Computed values

Formula & Space group & Case & Method & Result \\
\hline
barium yttrium oxide Ba₃Y₂O₆ & I4/mmm & (101) surface plane, O termination above Y & r2SCAN & outward relaxation of surface O atoms relative to the slab center -0.03 Å \\
orthorhombic Ga₂Se₃ & Imm2 & - & HSE06+SOC & intrinsic electrical conductivity in the a direction divided by the relaxation time at 900 K 0.00042 ×10¹⁸ per Ω m s; intrinsic electrical conductivity in the b direction divided by the relaxation time at 900 K 0.00017 ×10¹⁸ per Ω m s; relaxation-time-normalized electrical conductivity of the undoped crystal parallel to the c axis at 900 K 0.00025 ×10¹⁸ per Ω m s \\